{"formula": "Al2 Ni6 Sc3", "sg": "Im-3m, No. 229", "xc": "r²SCAN", "formation enthalpy [eV per atom]": -0.6}
{"formula": "PbZn2O3", "sg": "Immm", "xc": "GGA-PBEsol", "lowest ω_opt(Γ) (< 0 if imaginary) [cm^-1]": -149.6, "relative permittivity ε_r (electronic contribution, averaged over directions)": 7.048, "n_avg (long-wavelength limit, mean over directions)": 2.655}